Calculated properties

## Y2ZrCu4Si4 (space group Immm)
DFT-r2SCAN results
real part of the relative permittivity at 633 nm: 9.2
imaginary dielectric function ε2(633 nm): 18

## RhPd2Pt intermetallic (space group P4/mmm, #123)
DFT-r2SCAN results
real part of the relative permittivity at 633 nm: -22
imaginary dielectric function ε2(633 nm): 24

## NbMoFe4 intermetallic (space group F-43m, #216)
DFT-r2SCAN results
real part of the relative permittivity at 633 nm: 3.9
imaginary dielectric function ε2(633 nm): 33

## Y2Sc2Sn2C (yttrium scandium tin carbide) (space group I4/mmm, #139)
DFT-r2SCAN results
real part of the relative permittivity at 633 nm: 7.6
imaginary dielectric function ε2(633 nm): 20